We ran r2SCAN on HfTi5Al3 (space group P6_3/mcm) and found that its largest on-site spin moment (sphere-integrated) is 0.57 μB and its energy of the lowest competing magnetic order relative to the lowest altermagnetic order is -1.9 meV per magnetic atom.